Experimentally, Al2O3 (phase not stated) has an electronic permittivity of 3.13 (square of refractive index).
Q: What does r2SCAN meta-GGA give for Al<sub>2</sub>O<sub>3</sub> (Cmc2<sub>1</sub>, #36)?
A: The electronic part of the relative permittivity (ε<sub>el</sub>) is 3.03, the lowest optical phonon frequency is 111 cm-1, the highest zone-centre vibrational frequency including the LO shift is 978 cm-1 and the polar coupling factor 1/ε(∞) − 1/ε(0) is 0.254.